{"formula": "TlGaTe2", "sg": "I4/mcm", "xc": "PET-OMAD-S (machine-learned potential)", "conventional cell volume (Z = 4) [Å³]": 470.7}
{"formula": "Y2CsRbSe4", "sg": "P-6m2", "xc": "TM", "unit-cell volume [Å³]": 246.8, "number of atoms in the cell": 8}
{"formula": "Al5P2As3", "sg": "Imm2", "xc": "DFT (PBEsol)", "volume of the unit cell [Å³]": 438.0, "number of formula units Z": 2}
{"formula": "TaP", "sg": "I41md", "xc": "optB88-vdW", "conventional cell volume (Z = 4) [Å³]": 127.9}
{"formula": "C22H20F12HgN4P2", "sg": "P-1", "xc": "r²SCAN+rVV10", "unit cell volume (61 atoms) [Å³]": 586.2}
{"formula": "SiNHCl7", "sg": "P1", "xc": "r²SCAN+D4", "unit-cell volume [Å³]": 505.4, "number of formula units Z": 2, "volume per atom [Å³]": 25.27}
{"formula": "WN", "sg": "P63/mmc", "xc": "TPSS", "cell volume [Å³]": 40.43, "number of atoms in the cell": 4}
{"formula": "HfSi5N8", "sg": "R-3m", "xc": "DFT (PBEsol)", "unit cell volume (hexagonal axes, Z = 3) [Å³]": 384.8}